{"compound": "F6KSiTl", "space_group": "F-43m", "method": "r²SCAN", "unit cell volume (Z = 4) [Å³]": 568.1}